Computed values

hexagonal ordered Hf0.125Zr0.875N (space group P-6m2) by MACE-MPA-0 (machine-learned potential) → Hill-averaged shear modulus G_H 140.5 GPa, modulus of elasticity (Hill average) 351.0 GPa, second-order elastic constant C11 437.9 GPa, second-order elastic constant C12 120.3 GPa, second-order elastic constant C13 125.2 GPa, second-order elastic constant C33 483.0 GPa
amorphous Zr67Ta33 oxide by r2SCAN+rVV10 (remark: a learned potential made the glass) → harmonic phonon specific heat at 500 K 0.451 J/g·K, harmonic phonon specific heat at 600 K 0.467 J/g·K